Simulation summary

According to r²SCAN, Sc5Zr3N8 [R-3m] has a real dielectric function ε1(633 nm) of -1.6 and an imaginary part of the relative permittivity at 633 nm of 0.70.
According to PET-OMAD-S (machine-learned potential), RbAlSi [#194] has a lowest ω_opt(Γ) (< 0 if imaginary) of 58.80 cm⁻¹.
At the r2SCAN+rVV10 level, the In–Sb antisite pair in zinc-blende InSb [#216] (charge: 0) shows a formation energy of a close antisite pair of 1.78 eV.
According to r2SCAN+U, V3Si2O8 [Pc] has a specific isochoric heat capacity cv at T = 298 K of 0.641 J/g·K.